Simulation summary

With HSE06+D3, we obtain for C2HgN2Se2 in P21/c a unit cell volume (14 atoms) of 316.6 Å³.